Simulation summary

Q: What does r²SCAN give for Mn₃SiB (Pm3̄m)?
A: The magnetic moment per atom is 1.9 μ_B/atom.

Q: What does LDA+U give for gadolinium aluminum oxide (GdAlO₃) (R3̄c)?
A: The magnetic moment per atom is 1.4 μ_B/atom.